First-principles data

CaLaY₂Se₄ (P2/m, monoclinic) by r2SCAN+rVV10 → second-order elastic constant C44 64.1 GPa, second-order elastic constant C55 64.1 GPa, second-order elastic constant C66 44.6 GPa, second-order elastic constant C15 -26.8 GPa, second-order elastic constant C25 27.6 GPa, second-order elastic constant C35 -0.3 GPa
VW5Al2 (P-4m2) by DFT-r2SCAN → second-order elastic constant C11 511 GPa, second-order elastic constant C12 121 GPa, second-order elastic constant C13 133 GPa, second-order elastic constant C33 482 GPa, second-order elastic constant C44 126 GPa, second-order elastic constant C66 114 GPa
La₄CoSi (P1̄, triclinic) by DFT-r2SCAN → second-order elastic constant C11 45.9 GPa, second-order elastic constant C12 28.6 GPa, second-order elastic constant C13 30.5 GPa, second-order elastic constant C22 79.8 GPa, second-order elastic constant C23 21.7 GPa, second-order elastic constant C33 53.8 GPa
HfZr3W8 (R3m) by DFT-r2SCAN → second-order elastic constant C11 357 GPa, second-order elastic constant C12 163 GPa, second-order elastic constant C13 155 GPa, second-order elastic constant C33 364 GPa, second-order elastic constant C44 89.5 GPa, second-order elastic constant C14 -10.6 GPa
Sc₅Zr₄N₁₀ (C2/m, monoclinic) by DFT-r2SCAN → second-order elastic constant C44 152 GPa, second-order elastic constant C55 152 GPa, second-order elastic constant C66 154 GPa, second-order elastic constant C15 0.0 GPa, second-order elastic constant C25 7.9 GPa, second-order elastic constant C35 -6.7 GPa
Ca₄GeN₄ (P2₁/c, monoclinic) by DFT-r2SCAN → second-order elastic constant C46 15.3 GPa
Co₃V₂O₈ (Cmc2₁, orthorhombic) by r2SCAN+U and HSE06 → second-order elastic constant C44 56.3 GPa, second-order elastic constant C55 66.4 GPa, second-order elastic constant C66 57.1 GPa
LaRh₂O₆ (P3̄1m, trigonal) by DFT-r2SCAN → second-order elastic constant C11 238 GPa, second-order elastic constant C12 143 GPa, second-order elastic constant C13 112 GPa, second-order elastic constant C33 165 GPa, second-order elastic constant C44 54.4 GPa, second-order elastic constant C15 17.7 GPa
CaCl2·2H2O (Pbcn) by r2SCAN+rVV10 → second-order elastic constant C11 35.7 GPa, second-order elastic constant C12 17.1 GPa, second-order elastic constant C13 9.9 GPa, second-order elastic constant C22 24.1 GPa, second-order elastic constant C23 7.8 GPa, second-order elastic constant C33 34.4 GPa
RbCd₄As₃ (R3̄m, rhombohedral) by r2SCAN+rVV10 → second-order elastic constant C11 84.4 GPa, second-order elastic constant C12 35.7 GPa, second-order elastic constant C13 21.7 GPa, second-order elastic constant C33 57.9 GPa, second-order elastic constant C44 19.3 GPa, second-order elastic constant C14 4.6 GPa
Pb₈Zn(BO₃)₆ (R3̄, rhombohedral) by DFT-r2SCAN → second-order elastic constant C15 2.6 GPa
Mn₃CoB₄ (Pm, monoclinic) by DFT-r2SCAN → second-order elastic constant C44 214 GPa, second-order elastic constant C55 159 GPa, second-order elastic constant C66 219 GPa, second-order elastic constant C15 4.5 GPa, second-order elastic constant C25 8.1 GPa, second-order elastic constant C35 -1.6 GPa
C₅H₁₂Br₃Cu₂N (P1̄, triclinic) by r2SCAN+rVV10 → second-order elastic constant C24 -0.9 GPa, second-order elastic constant C25 1.2 GPa, second-order elastic constant C26 -0.4 GPa, second-order elastic constant C34 0.1 GPa, second-order elastic constant C35 0.5 GPa, second-order elastic constant C36 0.9 GPa
MnSnSb₂O₈ (Cmmm, orthorhombic) by r2SCAN+U → second-order elastic constant C11 463 GPa, second-order elastic constant C12 24.5 GPa, second-order elastic constant C13 148 GPa, second-order elastic constant C22 285 GPa, second-order elastic constant C23 119 GPa, second-order elastic constant C33 404 GPa
ZrCuGa₂ (Cmcm, orthorhombic) by DFT-r2SCAN → second-order elastic constant C44 11.6 GPa, second-order elastic constant C55 113 GPa, second-order elastic constant C66 65.9 GPa
C₄H₄BrN₂O₃Rb (P2₁/c, monoclinic) by r2SCAN+rVV10 → second-order elastic constant C11 40.1 GPa, second-order elastic constant C12 16.5 GPa, second-order elastic constant C13 9.5 GPa, second-order elastic constant C22 35.7 GPa, second-order elastic constant C23 11.0 GPa, second-order elastic constant C33 17.7 GPa